Simulation summary

When the sodium manganese tantalum sulfide Na4Mn3TaS8 in R-3m, no. 166 is calculated with HSE06, the computed band gap is 0.00 eV.
We ran MACE-MPA-0 (machine-learned potential) on VCu2 intermetallic in Cmcm, no. 63 and found that its volume is 12.5 Å³/atom.
When Cmcm YGe(010) grown on Pbcn calcium metaborate (001) is calculated with r2SCAN+rVV10 (remark: this method failed a lab check: work of separation), the work of separation is 0.730 J/m².
We ran r2SCAN on Ce2N2H in P-3m1, no. 164 and found that its electrons per atom (filled shells, Ce 5d) is 1.6, its band centre from the Fermi level (filled shells, Ce 5d) is -3.47 eV, its electrons per atom (filled shells, Ce 4f) is 1.0, its band centre from the Fermi level (filled shells, Ce 4f) is -1.32 eV, its electrons per atom (filled shells, N 2p) is 3.8 and its band centre from the Fermi level (filled shells, N 2p) is -3.03 eV.